r2SCAN+rVV10+SOC run on TaNiSi (P-62m) finished: unit-cell volume (9 atoms) = 119.1 Å³
r²SCAN run on Ti2MoIr (Fm-3m) finished: unit-cell volume (Z = 4) = 240.6 Å³, volume per atom = 15.04 Å³